DFT results

[DFT-r2SCAN] BaSr2CdSb2O (space group I4mm, tetragonal): V/N = 30.7 Å3/atom